First-principles data

formula, space group, method, total magnetic moment per formula unit [μB]
In₂₄As₇PO₅₆, "C2, no. 5", r2SCAN, 0.00
BaGa4O7, C2/c, r2SCAN, 0.00
AgLiSb, "F4̄3m, no. 216", r2SCAN, 0.00
RhBaCl₆, "R3̄m, no. 166", AM05+SOC, 0.21
AuSeCl, "P2₁/m, no. 11", HSE06+D3, 0.00
Bi₂BaO₄, "C2/m, no. 12", HSE06+D3, 0.00
beta-Fe₂O₃, -, r2SCAN+U, 0.00
HfSb₂O₆, "P3, no. 143", r2SCAN+rVV10, 0.00